Simulation summary

Within PBE, an isolated sheet of W₂Se₃S (-2% in-plane biaxial strain) is found to have a lowest optical phonon at the zone centre (negative if imaginary) of 102.7 cm⁻¹.
InGa₃Se₃S (P3m1) (external pressure of 4 GPa) was studied in PBE+D3(BJ), where its lowest optical phonon at the zone centre (negative if imaginary) equals 35.33 cm⁻¹.
Within r2SCAN+rVV10, Mn₂Rh₃Sb (P3̄m1) is found to have an energy of formation of -0.53 eV per atom.
Ti₂Mg (P6₃/mmc) (lattice fixed to that of Ti₂Ga) was studied in LDA (remark: doubtful), where its largest spin moment on one atom equals 0.000 μB.